Simulation summary

With r²SCAN, we obtain for monoclinic USb2O6 (space group C2/m) a density of 6.96 g/cm³, an energy above competing phases of 10 meV/atom and a cohesive energy of 5.32 eV/atom.
Calculations on GaIn5N6 (space group Cm) with PBE yield a computed band gap of 0.00 eV.